First-principles data

## Ca$_{2}$Co$_{12}$As$_{7}$ [P$\bar{6}$, No. 174]
DFT-r2SCAN results
cell volume: 279.5 Å³
number of formula units Z: 1

## ScFeAl$_{2}$ [Cmcm, No. 63]
DFT-r2SCAN results
cell volume V (Z = 4): 263.2 Å³
volume per atom: 16.45 Å³

## Nb2MoWSe8 [Pmm2]
GFN1-xTB (tight binding) results
cell volume V: 222.3 Å³
number of atoms in the cell: 12
volume per atom: 18.52 Å³

## Na$_{2}$GeN$_{2}$ [I4/mmm, No. 139]
DFT-PBEsol results
cell volume V: 161.8 Å³
number of formula units Z: 2
volume per atom: 16.18 Å³

## Sn3Se2Te4 [P-6m2]
r2SCAN+rVV10 results
conventional cell volume: 271.1 Å³
number of formula units Z: 1
volume per atom: 30.12 Å³

## LaNi$_{4}$Bi$_{12}$ [Im$\bar{3}$, No. 204]
r2SCAN+rVV10 results
unit cell volume (34 atoms): 890.5 Å³

## Ga4Al4GeSiSb4Te2 [P222]
r2SCAN+rVV10 results
cell volume V: 879.4 Å³
number of formula units Z: 2

## PbZnSiS$_{4}$ [R3m, No. 160]
optB88-vdW results
conventional cell volume (hexagonal axes): 495.3 Å³
number of formula units Z: 3

## CuTe [P63/mmc]
MACE-MPA-0 (machine-learned potential) results
cell volume V: 308.7 Å³
number of atoms in the cell: 12

## W2Pt [I4/mcm]
DFT-PBEsol results
unit cell volume (12 atoms): 193.0 Å³

## TiNb$_{3}$O$_{8}$ [Immm, No. 71]
DFT-PBEsol results
cell volume V (Z = 2): 272.4 Å³

## Sr$_{3}$SiO [Imma, No. 74]
HISS results
volume of the unit cell: 506.0 Å³
number of formula units Z: 4

## delafossite copper gallium oxide [R$\bar{3}$m, No. 166]
MACE-MPA-0+D3(BJ) (machine-learned potential) results
unit cell volume (hexagonal axes, 12 atoms): 134.1 Å³

## LiSnTeI [P4/nmm, No. 129]
r2SCAN+rVV10 results
cell volume (16 atoms): 481.1 Å³
volume per atom: 30.07 Å³

## BiCu$_{4}$O$_{4}$ [I4/mmm, No. 139]
r2SCAN+rVV10 results
cell volume: 214.7 Å³
number of formula units Z: 2

## Ba2GeSi [Amm2]
r2SCAN+rVV10 results
unit cell volume: 253.8 Å³
number of formula units Z: 2

## NaBa2La5Zn16Al8 [Pmmm]
r2SCAN+rVV10 results
unit cell volume: 689.9 Å³
number of atoms in the cell: 32

## Pb4TiO6 [Cc]
DFT-HSE06 results
volume of the unit cell (44 atoms): 872.5 Å³

## TiMo [Pm$\bar{3}$m, No. 221]
DFT-PBE results
cell volume (2 atoms): 31.81 Å³
volume per atom: 15.91 Å³

## Ba2AgAuIn [Imm2]
PET-MAD-S 1.6 (machine-learned potential) results
unit cell volume (10 atoms): 311.4 Å³

## Ni6HgIn5 [Pmmm]
r2SCAN+rVV10 results
unit cell volume: 202.1 Å³
number of formula units Z: 1

## Ba$_{2}$BiCu$_{4}$O$_{8}$ [Cmmm, No. 65]
DFT-r2SCAN results
unit-cell volume: 414.0 Å³
number of formula units Z: 2

## skutterudite iridium triarsenide
DFT-r2SCAN results
unit cell volume: 617.3 Å³
number of atoms in the cell: 32

## KInSe$_{2}$ [C2/c, No. 15]
DFT-PBEsol results
conventional cell volume (Z = 16): 2015 Å³

## RbCaBi [Pnma, No. 62]
DFT-r2SCAN results
unit cell volume: 478.9 Å³
number of formula units Z: 4

## KCo2SbAs [I4mm]
DFT (LDA) results
volume of the unit cell (Z = 2): 195.9 Å³

## ScPd4ZnGa2 [P4/mmm]
DFT-PBEsol results
cell volume (Z = 1): 118.4 Å³
volume per atom: 14.80 Å³

## ZnWO4 [P2/c]
DFT-r2SCAN results
volume of the unit cell: 131.5 Å³
number of atoms in the cell: 12

## wurtzite zinc(II) oxide
DFT-PBEsol results
conventional cell volume: 47.16 Å³
number of atoms in the cell: 4

## W$_{7}$Co$_{6}$ [R$\bar{3}$m, No. 166]
EAM (force field) results
unit cell volume (hexagonal axes): 552.0 Å³
number of formula units Z: 3

## NaCu3S2 [Fd-3m]
r2SCAN+rVV10 results
unit cell volume (96 atoms): 1614 Å³
volume per atom: 16.81 Å³

## Er$_{2}$B$_{2}$O$_{5}$Cl$_{2}$ [Pbam, No. 55]
DFT-r2SCAN results
unit cell volume: 775.3 Å³
number of atoms in the cell: 44
volume per atom: 17.62 Å³